Computed values

* K2U2SnTe6 (space group C2/m): r2SCAN+rVV10 energy above hull 29 meV/atom, cohesive energy 3.92 eV/atom, density 5.63 g/cm³, formation energy with spin-orbit coupling -0.976 eV/atom
* Ga2O7SiSr2 (space group P21), absolute temperature 600 K: r2SCAN meta-GGA lattice thermal conductivity (a) 1.3 W/(m K), lattice thermal conductivity (b) 1.6 W/(m K), lattice thermal conductivity (c) 1.5 W/(m K)
* TmAl2Ge2 (space group P-3m1): linear response in r2SCAN electron-phonon coupling λ 0.32
* In2NiYb (space group Cmcm): r2SCAN meta-GGA elastic constant (C11) 111 GPa, elastic constant (C12) 55.3 GPa, elastic constant (C13) 70.0 GPa, elastic constant (C22) 95.3 GPa, elastic constant (C23) 51.1 GPa, elastic constant (C33) 111 GPa
* BaN4 (space group I4/mmm), wavelength: 532, thickness: 10: PBEsol, for the best-conducting or the mean polarisation energy of the lowest plasmon for the best-conducting or the mean polarisation 2.69 eV
* I6RbTa (space group R-3m): DFT (PBEsol) (remark: doubtful: it relaxed to a cell whose proportions differ from the given one's by over 8%) volume 41.7 Å³ per atom
* pyrochlore O7Ru2Y2, u: 5.2, double counting: following, bands: pbesol, kelvin: 600: PBEsol+DMFT at 600 K with U = 5.2 eV magnetic ions' share of the states at the poorer edge of the gap by DMFT, taken as 0 if there is no gap or a wide band sets it 0.00 %
* LaAl3(BO3)4 (space group R32): r2SCAN + spin-orbit coupling valence spin splitting 0.00 meV, conduction spin splitting 43 meV
* TaNO2F6 (space group C2/m): r2SCAN+D3(BJ) density 4.261 g/cm³, mean distance to the nearest neighbour 1.677 Å, mean distance from the Ta site to its 6 nearest neighbours 1.912 Å
* CaHInSi (space group P3m1), same cell size and shape as CaInGeH: HSE06 hybrid DFT (remark: without LO-TO splitting) highest zone-center phonon 1140 cm⁻¹
* Co2O3 (space group Pbcn): r2SCAN meta-GGA bulk modulus 287 GPa
* FHo4Na5O16Si4 (space group I-4): r2SCAN meta-GGA (remark: without LO-TO splitting) highest zone-center phonon 981 cm⁻¹
* K2Pb2O3 (space group I213), electrons: HSE06 + spin-orbit coupling highest power factor over relaxation time (300 K) 3.1 ×10¹⁰ W/(m K² s), highest power factor over relaxation time (600 K) 11 ×10¹⁰ W/(m K² s), highest power factor over relaxation time (900 K) 21 ×10¹⁰ W/(m K² s)
* SrZnF4 (space group I41/a), F vacancy: r2SCAN with HSE06 band edges (remark: further charges may be stable) transition level above valence band (+1/-1) 5.94 eV, transition level below conduction band (+1/-1) 1.66 eV
* CuGa4Pd3Sr2 (space group P-4m2): r2SCAN meta-GGA unscreened plasma energy of free electrons 5.15 eV, least unscreened plasma energy over polarisations 4.03 eV, lowest plasmon 11.72 eV, plasmonic quality −ε1/ε2 at 633 nm 1.2, sunlight absorbed by an opaque piece 27 %, daylight through a 10 nm film 37 %
* CuEr2O14S2Te2 (space group P-1): r2SCAN+U (remark: 4f levels left out) energy above hull 0.0 meV/atom, density 5.68 g/cm³, net moment without 4f moments 0.00 μB per formula unit, formation energy with spin-orbit coupling -2.093 eV/atom
* CuGeMg2NiP (space group Pmm2): DFT (PBEsol) shear modulus 47 GPa, Young's modulus 122 GPa
* interface between NiSi and InP(110): r2SCAN with HSE06 band edges (remark: this method failed a lab check: a barrier's change between two contacts on one III–V crystal; this method failed a lab check: a barrier's change between two nitrides or other such compounds on Si or Ge) electron barrier 0.24 eV, hole barrier 1.10 eV
* rock-salt BiTm: r2SCAN+rVV10 states at the Fermi level per eV per atom of its element (Tm 5d) 0.14, states at the Fermi level per eV per atom of its element (Bi 6s) 0.001, states at the Fermi level per eV per atom of its element (Bi 6p) 0.078
* TaTi4W5 (space group P4/mmm): SevenNet-0 (machine-learned potential) volume 16.0 Å³ per atom
* GeMo3Nb3Sn (space group R3), (02-21)-oriented surface: r2SCAN meta-GGA surface energy 2.49 J/m²
* PtSc2Zn (space group P4/mmm): r2SCAN meta-GGA formation energy -0.89 eV per atom
* CsBH2F2 (space group P-4m2), Pmm2 order with 0% unlike pairs: DFT (PBEsol) energy relative to the Imm2 order -70.63 meV/atom
* KV3O8 (space group P21/m): r2SCAN meta-GGA volume 13.3 Å³ per atom